First-principles data

formula, symmetry, case, method, remark, result, lab value
strontium platinum gallium silicide (SrPt2GaSi), P4/nmm, -, DFT (r2SCAN), -, interband ε2 (0.5 eV) 46; interband ε2 (0.75 eV) 53; interband ε2 (1 eV) 45; interband ε2 (1.25 eV) 34; interband ε2 (1.5 eV) 27; interband ε2 (2 eV) 16, -
ordered BeSe0.5S0.5, P-4m2, -, DFT (r2SCAN), -, electron Frohlich coupling 0.419; electron polaron binding 32 meV; electron polaron mass 0.37 m_e; hole Frohlich coupling 0.575; hole polaron binding 45 meV; hole polaron mass 0.62 m_e, -
vanadium oxide (V2O5), Pnma, "O vacancy (Vac_O), site 4c at 0.29 0.25 0.88", r2SCAN+rVV10 with HSE06 band edges, further charges may be stable, transition level above valence band (+2/+1) 2.68 eV; transition level below conduction band (+2/+1) 0.88 eV, -
scheelite LuNbO4, -, +1% biaxial strain in the (001) plane, DFT (r2SCAN), -, static dielectric constant 20.1, "unstrained LuNbO4 (C2/c): static permittivity = 17.4 (ceramic, microwave frequency (GHz))"